Calculated properties

Task: estimate the r²SCAN result for tetragonal FePt6Zn (space group P4/mmm).
Answer: unscreened free-electron (Drude) plasma energy 5.65 eV, minimum unscreened plasma energy over polarizations 5.51 eV, plasmonic FOM (−Re ε/Im ε) at 633 nm 0.37, αs (opaque sample) 32 %, visible light transmittance of a 10 nm film 14 % and width of the photon-energy range with hyperbolic dispersion 0.00 eV

Task: estimate the r²SCAN result for tetragonal Nb3Mn2Fe (space group P4/mmm).
Answer: unscreened free-electron (Drude) plasma energy 4.14 eV, minimum unscreened plasma energy over polarizations 3.92 eV, lowest bulk plasmon energy 11.19 eV, αs (opaque sample) 39 %, visible light transmittance of a 10 nm film 11 % and width of the photon-energy range with hyperbolic dispersion 0.00 eV

Task: estimate the r²SCAN result for orthorhombic SrInGe (space group Pnma).
Answer: unscreened free-electron (Drude) plasma energy 3.11 eV, minimum unscreened plasma energy over polarizations 1.91 eV, lowest bulk plasmon energy 12.02 eV, αs (opaque sample) 48 %, visible light transmittance of a 10 nm film 21 % and width of the photon-energy range with hyperbolic dispersion 0.00 eV

Q: What does r²SCAN give for tetragonal La2MgRh4Si3 (space group P-4m2)?
A: The unscreened free-electron (Drude) plasma energy is 3.70 eV, the minimum unscreened plasma energy over polarizations is 3.01 eV, the lowest bulk plasmon energy is 15.01 eV, the αs (opaque sample) is 44 %, the visible light transmittance of a 10 nm film is 28 % and the width of the photon-energy range with hyperbolic dispersion is 0.00 eV.

Task: estimate the r²SCAN result for tetragonal Y2TiIr4Si3 (space group P-4m2).
Answer: unscreened free-electron (Drude) plasma energy 2.98 eV, minimum unscreened plasma energy over polarizations 2.09 eV, lowest bulk plasmon energy 19.07 eV, αs (opaque sample) 51 %, visible light transmittance of a 10 nm film 28 % and width of the photon-energy range with hyperbolic dispersion 0.00 eV

Task: estimate the r²SCAN result for cubic Y4ZnSe3 (space group Pm-3m).
Answer: unscreened free-electron (Drude) plasma energy 2.77 eV, lowest bulk plasmon energy 15.04 eV, plasmonic FOM (−Re ε/Im ε) at 633 nm 0.16, αs (opaque sample) 52 %, visible light transmittance of a 10 nm film 59 % and average interband ε₂ between 800 and 2500 nm 23

Q: What does r²SCAN give for rhombohedral Ca2NpIr3 (space group R-3m)?
A: The unscreened free-electron (Drude) plasma energy is 3.02 eV, the minimum unscreened plasma energy over polarizations is 2.79 eV, the lowest bulk plasmon energy is 12.99 eV, the αs (opaque sample) is 46 %, the visible light transmittance of a 10 nm film is 19 % and the width of the photon-energy range with hyperbolic dispersion is 0.00 eV.

Q: What does r2SCAN+rVV10 give for monoclinic BaAu2SnBi (space group P21/m)?
A: The unscreened free-electron (Drude) plasma energy is 3.93 eV, the minimum unscreened plasma energy over polarizations is 3.04 eV, the lowest bulk plasmon energy is 10.84 eV, the plasmonic FOM (−Re ε/Im ε) at 633 nm is 0.02, the αs (opaque sample) is 41 % and the visible light transmittance of a 10 nm film is 31 %.

Task: estimate the r²SCAN result for orthorhombic Mg5In3 (space group Cmmm).
Answer: unscreened free-electron (Drude) plasma energy 7.51 eV, minimum unscreened plasma energy over polarizations 7.26 eV, lowest bulk plasmon energy 11.45 eV, plasmonic FOM (−Re ε/Im ε) at 633 nm 1.5, αs (opaque sample) 16 % and visible light transmittance of a 10 nm film 15 %

Q: What does r²SCAN give for orthorhombic YNiAl3 (space group Pnma)?
A: The unscreened free-electron (Drude) plasma energy is 3.64 eV, the minimum unscreened plasma energy over polarizations is 2.39 eV, the lowest bulk plasmon energy is 15.37 eV, the plasmonic FOM (−Re ε/Im ε) at 633 nm is 0.01, the αs (opaque sample) is 44 % and the visible light transmittance of a 10 nm film is 25 %.

Task: estimate the r²SCAN result for Pt4CuGa (space group C2/m).
Answer: unscreened free-electron (Drude) plasma energy 6.58 eV, minimum unscreened plasma energy over polarizations 5.87 eV, lowest bulk plasmon energy 23.02 eV, plasmonic FOM (−Re ε/Im ε) at 633 nm 0.54, αs (opaque sample) 32 % and visible light transmittance of a 10 nm film 25 %

Task: estimate the r²SCAN result for orthorhombic ScCoB4 (space group Pbam).
Answer: unscreened free-electron (Drude) plasma energy 2.80 eV, minimum unscreened plasma energy over polarizations 2.64 eV, lowest bulk plasmon energy 22.55 eV, αs (opaque sample) 51 %, visible light transmittance of a 10 nm film 30 % and width of the photon-energy range with hyperbolic dispersion 0.00 eV

Task: estimate the r²SCAN result for orthorhombic VMoIrPt (space group Pmmm).
Answer: unscreened free-electron (Drude) plasma energy 6.13 eV, lowest bulk plasmon energy 12.95 eV, αs (opaque sample) 35 %, visible light transmittance of a 10 nm film 10 %, width of the photon-energy range with hyperbolic dispersion 0.00 eV and average interband ε₂ between 800 and 2500 nm 38

Task: estimate the r²SCAN result for orthorhombic Ta4W3Rh (space group Pmmm).
Answer: unscreened free-electron (Drude) plasma energy 5.06 eV, minimum unscreened plasma energy over polarizations 4.82 eV, lowest bulk plasmon energy 23.43 eV, plasmonic FOM (−Re ε/Im ε) at 633 nm 0.25, αs (opaque sample) 36 % and visible light transmittance of a 10 nm film 18 %

Q: What does r²SCAN give for tetragonal LaSeS (space group P4/nmm)?
A: The unscreened free-electron (Drude) plasma energy is 5.24 eV, the minimum unscreened plasma energy over polarizations is 0.49 eV, the lowest bulk plasmon energy is 2.27 eV, the width of the transparency window above the plasmon is 0.00 eV and the αs (opaque sample) is 47 %.

Q: What does r²SCAN give for orthorhombic La3Rh7P2 (space group Cmmm)?
A: The unscreened free-electron (Drude) plasma energy is 3.27 eV, the minimum unscreened plasma energy over polarizations is 2.74 eV, the lowest bulk plasmon energy is 11.92 eV, the αs (opaque sample) is 43 %, the visible light transmittance of a 10 nm film is 21 % and the width of the photon-energy range with hyperbolic dispersion is 0.00 eV.

Task: estimate the r²SCAN result for monoclinic La3Zn3Al (space group C2/m).
Answer: unscreened free-electron (Drude) plasma energy 1.97 eV, minimum unscreened plasma energy over polarizations 1.81 eV, lowest bulk plasmon energy 11.94 eV, plasmonic FOM (−Re ε/Im ε) at 633 nm 0.21, αs (opaque sample) 38 % and visible light transmittance of a 10 nm film 22 %

Task: estimate the r2SCAN+rVV10 result for KZr2Te6 (space group Amm2).
Answer: unscreened free-electron (Drude) plasma energy 4.00 eV, minimum unscreened plasma energy over polarizations 0.42 eV, lowest bulk plasmon energy 15.05 eV, threshold photon energy ħω_ib for interband absorption 0.45 eV, αs (opaque sample) 59 % and visible light transmittance of a 10 nm film 53 %

Q: What does r²SCAN give for orthorhombic Cu3Au3Zn2 (space group Immm)?
A: The unscreened free-electron (Drude) plasma energy is 7.14 eV, the minimum unscreened plasma energy over polarizations is 6.24 eV, the plasmonic FOM (−Re ε/Im ε) at 633 nm is 3.2, the αs (opaque sample) is 20 %, the visible light transmittance of a 10 nm film is 46 % and the width of the photon-energy range with hyperbolic dispersion is 0.00 eV.

Task: estimate the r²SCAN result for orthorhombic RhAg2Zn3 (space group Cmmm).
Answer: unscreened free-electron (Drude) plasma energy 6.08 eV, minimum unscreened plasma energy over polarizations 5.39 eV, lowest bulk plasmon energy 11.17 eV, plasmonic FOM (−Re ε/Im ε) at 633 nm 0.84, αs (opaque sample) 32 % and visible light transmittance of a 10 nm film 39 %

Q: What does r²SCAN give for La2Ni3As (space group Fmmm)?
A: The unscreened free-electron (Drude) plasma energy is 2.25 eV, the minimum unscreened plasma energy over polarizations is 2.01 eV, the lowest bulk plasmon energy is 13.04 eV, the plasmonic FOM (−Re ε/Im ε) at 633 nm is 0.30, the αs (opaque sample) is 42 % and the visible light transmittance of a 10 nm film is 27 %.

Task: estimate the r²SCAN result for orthorhombic MoPt2Ge2Si (space group Pmc21).
Answer: unscreened free-electron (Drude) plasma energy 3.46 eV, minimum unscreened plasma energy over polarizations 2.37 eV, lowest bulk plasmon energy 20.29 eV, αs (opaque sample) 52 %, visible light transmittance of a 10 nm film 23 % and width of the photon-energy range with hyperbolic dispersion 0.00 eV

Task: estimate the r²SCAN result for cubic Sc3AuC (space group Pm-3m).
Answer: unscreened free-electron (Drude) plasma energy 3.03 eV, lowest bulk plasmon energy 13.11 eV, αs (opaque sample) 54 %, visible light transmittance of a 10 nm film 30 % and average interband ε₂ between 800 and 2500 nm 18

Task: estimate the r²SCAN result for cubic La6Mg23C (space group Fm-3m).
Answer: unscreened free-electron (Drude) plasma energy 1.85 eV, lowest bulk plasmon energy 10.81 eV, plasmonic FOM (−Re ε/Im ε) at 633 nm 0.83, αs (opaque sample) 30 %, visible light transmittance of a 10 nm film 24 % and average interband ε₂ between 800 and 2500 nm 59

Task: estimate the r²SCAN result for tetragonal YRhCuSi2 (space group I-4m2).
Answer: unscreened free-electron (Drude) plasma energy 4.97 eV, minimum unscreened plasma energy over polarizations 4.31 eV, lowest bulk plasmon energy 16.41 eV, plasmonic FOM (−Re ε/Im ε) at 633 nm 0.43, αs (opaque sample) 41 % and visible light transmittance of a 10 nm film 41 %

Q: What does r²SCAN give for rhombohedral Ni3Bi2Se2 (space group R-3m)?
A: The unscreened free-electron (Drude) plasma energy is 4.78 eV, the minimum unscreened plasma energy over polarizations is 4.71 eV, the lowest bulk plasmon energy is 18.52 eV, the αs (opaque sample) is 41 %, the visible light transmittance of a 10 nm film is 19 % and the width of the photon-energy range with hyperbolic dispersion is 0.00 eV.

Task: estimate the r2SCAN+rVV10 result for trigonal AuNb2Te4 (space group P3m1).
Answer: unscreened free-electron (Drude) plasma energy 2.35 eV, minimum unscreened plasma energy over polarizations 1.97 eV, lowest bulk plasmon energy 0.62 eV, width of the transparency window above the plasmon 0.44 eV, αs (opaque sample) 60 % and visible light transmittance of a 10 nm film 27 %

Q: What does r²SCAN give for rhombohedral Ca2YRh9 (space group R-3m)?
A: The unscreened free-electron (Drude) plasma energy is 3.53 eV, the minimum unscreened plasma energy over polarizations is 2.53 eV, the lowest bulk plasmon energy is 9.88 eV, the plasmonic FOM (−Re ε/Im ε) at 633 nm is 0.47, the αs (opaque sample) is 31 % and the visible light transmittance of a 10 nm film is 18 %.

Task: estimate the r²SCAN result for monoclinic Ga5Al6 (space group C2/m).
Answer: unscreened free-electron (Drude) plasma energy 9.19 eV, minimum unscreened plasma energy over polarizations 8.34 eV, lowest bulk plasmon energy 14.57 eV, plasmonic FOM (−Re ε/Im ε) at 633 nm 2.3, αs (opaque sample) 10 % and visible light transmittance of a 10 nm film 8 %

Q: What does r²SCAN give for orthorhombic Ta6Nb5Au (space group Immm)?
A: The unscreened free-electron (Drude) plasma energy is 4.01 eV, the minimum unscreened plasma energy over polarizations is 3.75 eV, the lowest bulk plasmon energy is 21.30 eV, the plasmonic FOM (−Re ε/Im ε) at 633 nm is 0.47, the αs (opaque sample) is 32 % and the visible light transmittance of a 10 nm film is 23 %.

Q: What does r²SCAN give for tetragonal Y2ZnSi2 (space group P4/mbm)?
A: The unscreened free-electron (Drude) plasma energy is 2.88 eV, the minimum unscreened plasma energy over polarizations is 2.68 eV, the lowest bulk plasmon energy is 14.98 eV, the αs (opaque sample) is 49 %, the visible light transmittance of a 10 nm film is 23 % and the width of the photon-energy range with hyperbolic dispersion is 0.00 eV.

Q: What does r²SCAN give for cubic Li2CdPb (space group F-43m)?
A: The unscreened free-electron (Drude) plasma energy is 2.82 eV, the lowest bulk plasmon energy is 9.99 eV, the αs (opaque sample) is 45 %, the visible light transmittance of a 10 nm film is 18 % and the average interband ε₂ between 800 and 2500 nm is 28.